Simulation summary

| compound | symmetry | theory | result |
|---|---|---|---|
| AlB5N6 | P31m, No. 157 | PET-OMAD-S (machine-learned potential) | mean linear thermal expansivity at 300 K 2.067 10⁻⁶/K; Grüneisen parameter at 300 K 0.791; CP(T = 300 K) 121.9 J/(mol K); entropy at 298.15 K 61.63 J/(mol K) |
| ordered Sn0.25Si0.75 | P3m1, No. 156 | PET-OMAD-S (machine-learned potential) | lowest zone-center optical phonon frequency (negative if imaginary) 62.46 1/cm; mean linear thermal expansivity at 300 K 2.829 10⁻⁶/K; CTE perpendicular to c at 300 K 5.604 10⁻⁶/K; αc at 300 K -2.720 10⁻⁶/K; Grüneisen parameter at 300 K 0.388; CP(T = 300 K) 21.47 J/(mol K) |